DFT results

Formula, Space group, Functional, Remark, Result
WMnP, "Pnma, #62", r²SCAN, -, total magnetic moment per formula unit 0.00 μB
Ti3InC4, "Pm-3m, #221", r²SCAN, -, net magnetisation 0.00 μB per formula unit
Cd2ZnTe2Se, "Cmc21, #36", r2SCAN+rVV10, -, net magnetic moment 0.00 μB/formula unit
USnF6, P2/c, r2SCAN+rVV10, -, magnetic moment 2.0 μB per formula unit
chromium diarsenide, "Pa-3, #205", OFR2, another spin order may be lower, magnetic moment per formula unit 2.65 μB
In2Ge3SiS2, "P3m1, #156", r2SCAN+rVV10, -, magnetic moment 0.00 μB/formula unit
selenium tetrachloride, "Fd-3m, #227", r2SCAN+rVV10, -, net magnetic moment 0.00 μB/formula unit
YMn2Ga2, "I4/mmm, #139", r²SCAN, -, net moment per formula unit 0.00 μB
C4H17MnN3O10S, P-1, r2SCAN+U+rVV10, -, net moment 5.00 μB/formula unit
orthorhombic gersdorffite (nickel arsenic sulfide), -, GGA-PBE, -, total magnetic moment per formula unit 0.00 μ_B
KMgAlH6, "P-31c, #163", r2SCANh, -, total spin moment 0.00 μB/formula unit
α-manganese sulfate, -, r2SCAN+U, -, magnetic moment 0.00 μB/formula unit
GaPBr, "P-3m1, #164", r2SCAN+rVV10, -, magnetic moment per formula unit 0.00 μB
Sr2HfZrO6, Fm-3m, GGA-PBE, -, net moment per formula unit 0.00 μB
CaZnGe, "P63/mmc, #194", GGA-PBEsol, -, net moment per formula unit 0.00 μB
Ni2AuCu, "C2/m, #12", rev-vdW-DF2, another spin order may be lower, total magnetic moment per formula unit 0.75 μ_B